With r²SCAN, we obtain for ZrCrB (P4/nmm) (remark: metallic, and in good metals electrons carry most of the heat) a longitudinal sound speed of 6.69 km/s, a transverse sound speed of 3.72 km/s, a mean sound speed of 4.14 km/s, a Debye temperature of 527 K and a minimum lattice thermal conductivity of 1.4 W/(m K).
With r²SCAN, we obtain for CaIn(PO₄)₂ (C2/m) (remark: metallic, and in good metals electrons carry most of the heat) a longitudinal sound speed of 5.60 km/s, a transverse sound speed of 2.99 km/s, a mean sound speed of 3.34 km/s, a Debye temperature of 422 K and a minimum lattice thermal conductivity of 1.2 W/(m K).